| Crystal | Space group | Method | Result |
|---|---|---|---|
| Ca3Au4Bi | R-3m | r2SCAN | closest Ca–Au contact distance 2.98 Å; closest Au–Bi contact distance 3.18 Å |
| monoclinic Cr5Te4Se4 | C2/m, No. 12 | r2SCAN | closest Cr–Se contact distance 2.46 Å; closest Cr–Te contact distance 2.71 Å |
| tetragonal SrMg9Au2 | I4_1/amd, No. 141 | r2SCAN | closest Mg–Au contact distance 2.85 Å; Mg–Mg nearest-neighbor distance 2.94 Å; closest Sr–Mg contact distance 3.71 Å |
| CrMn2Ni | P4/mmm | r2SCAN | closest Mn–Ni contact distance 2.54 Å; closest Cr–Mn contact distance 2.60 Å |
| monoclinic RbHCl | P2_1/c, No. 14 | r2SCAN+rVV10 | H–H nearest-neighbor distance 0.75 Å; closest H–Cl contact distance 2.79 Å; closest Rb–H contact distance 2.99 Å |
| monoclinic NaLaMgPoO6 | P2_1/m, No. 11 | r2SCAN | closest Po–O contact distance 1.97 Å; closest Mg–O contact distance 2.00 Å; closest Na–O contact distance 2.38 Å; closest La–O contact distance 2.40 Å |
| tetragonal V5MoAl2 | I4/mmm, No. 139 | r2SCAN | closest V–Mo contact distance 2.60 Å; V–V nearest-neighbor distance 2.60 Å; closest V–Al contact distance 2.70 Å |
| tetragonal Ga4BiSb2Te | I-42m, No. 121 | r2SCAN+rVV10 | closest Ga–Sb contact distance 2.67 Å; closest Ga–Bi contact distance 2.74 Å; closest Ga–Te contact distance 2.75 Å |
| rhombohedral Au2GaSb | R3m, No. 160 | r2SCAN | closest Au–Ga contact distance 2.65 Å; closest Au–Sb contact distance 2.86 Å |
| monoclinic Cr2Rh3Ir4 | C2/m, No. 12 | r2SCAN | closest Cr–Ir contact distance 2.65 Å; Rh–Rh nearest-neighbor distance 2.66 Å; closest Cr–Rh contact distance 2.67 Å |
| Nb12NiAl3 | Pmmm | r2SCAN | Nb–Nb nearest-neighbor distance 2.45 Å; closest Nb–Ni contact distance 2.84 Å; closest Nb–Al contact distance 2.85 Å |
| hexagonal HfTaCAs | P6_3mc, No. 186 | r2SCAN | closest Ta–C contact distance 2.25 Å; closest Hf–C contact distance 2.29 Å; closest Ta–As contact distance 2.63 Å |
| triclinic LiTaO3 | P-1, No. 2 | r2SCAN | closest Ta–O contact distance 1.92 Å; closest Li–O contact distance 2.05 Å |
| tetragonal Sc2Rh5SnB2 | P4/mbm, No. 127 | r2SCAN | closest Rh–B contact distance 2.20 Å; closest Sc–B contact distance 2.68 Å; closest Rh–Sn contact distance 2.70 Å |
| orthorhombic SmNiSi2 | Cmcm, No. 63 | r2SCAN | closest Ni–Si contact distance 2.28 Å; closest Sm–Si contact distance 3.06 Å |
| monoclinic Na3Tm2ScSe6 | C2/m, No. 12 | r2SCAN | closest Sc–Se contact distance 2.74 Å; closest Tm–Se contact distance 2.82 Å; closest Na–Se contact distance 2.98 Å |
| tetragonal NaScVF6 | P4_2nm, No. 102 | r2SCAN+U | closest Sc–F contact distance 2.02 Å; closest V–F contact distance 2.08 Å; closest Na–F contact distance 2.21 Å |
| triclinic V4O7F5 | P1, No. 1 | r2SCAN+U | closest V–O contact distance 1.61 Å; closest V–F contact distance 1.86 Å |
| Sc4AuC2Sb | P-6m2 | r2SCAN | closest Sc–C contact distance 2.29 Å; closest Sc–Au contact distance 2.90 Å; closest Sc–Sb contact distance 3.09 Å |
| orthorhombic YSc2Cu4Si4 | Immm, No. 71 | r2SCAN | Si–Si nearest-neighbor distance 2.35 Å; closest Cu–Si contact distance 2.41 Å; closest Sc–Si contact distance 2.82 Å; closest Y–Si contact distance 2.88 Å |
| orthorhombic Hf4CoGa3 | Pmm2, No. 25 | r2SCAN | Ga–Ga nearest-neighbor distance 2.49 Å; closest Co–Ga contact distance 2.52 Å; closest Hf–Co contact distance 2.58 Å; closest Hf–Ga contact distance 2.75 Å |
| orthorhombic V2Ni3 | Cmcm, No. 63 | r2SCAN | closest V–Ni contact distance 2.44 Å |
| triclinic C12H9N3O2S | P-1, No. 2 | r2SCAN+rVV10 | closest C–H contact distance 1.08 Å; closest C–N contact distance 1.32 Å; N–N nearest-neighbor distance 1.36 Å; C–C nearest-neighbor distance 1.37 Å; closest O–S contact distance 1.43 Å |
| monoclinic Ba3In2Ge2 | C2/m, No. 12 | r2SCAN | Ge–Ge nearest-neighbor distance 2.63 Å; closest In–Ge contact distance 2.74 Å; closest Ba–Ge contact distance 3.36 Å; closest Ba–In contact distance 3.52 Å |
| UMoO5 | Pcca | r2SCAN+U | closest Mo–O contact distance 1.69 Å; closest U–O contact distance 2.07 Å |
| triclinic C12H12BF2N3O | P-1, No. 2 | r2SCAN+rVV10 | closest C–H contact distance 1.08 Å; closest C–O contact distance 1.30 Å; closest C–N contact distance 1.31 Å; C–C nearest-neighbor distance 1.36 Å; closest B–F contact distance 1.38 Å |
| LiV2O4 spinel | - | r2SCAN | closest Li–O contact distance 1.93 Å; closest V–O contact distance 1.97 Å |
| monoclinic Ba2La3Sn4 | P2_1/c, No. 14 | r2SCAN | Sn–Sn nearest-neighbor distance 3.01 Å; closest La–Sn contact distance 3.29 Å; closest Ba–Sn contact distance 3.62 Å |
| trigonal BiScTeO6 | P-31c, No. 163 | r2SCAN | closest Te–O contact distance 1.93 Å; closest Sc–O contact distance 2.10 Å; closest Bi–O contact distance 2.39 Å |
| cubic Rb4SrPu3O12 | Im-3m, No. 229 | r2SCAN | closest Pu–O contact distance 1.89 Å; closest Sr–O contact distance 2.45 Å; closest Rb–O contact distance 3.07 Å |
| tetragonal Ti3MnPd12 | P4/mmm, No. 123 | r2SCAN | closest Ti–Pd contact distance 2.67 Å; Pd–Pd nearest-neighbor distance 2.74 Å; closest Mn–Pd contact distance 2.75 Å |
| orthorhombic KLiPu2S4 | Cmcm, No. 63 | r2SCAN | closest Li–S contact distance 2.38 Å; closest Pu–S contact distance 2.78 Å; closest K–S contact distance 3.22 Å |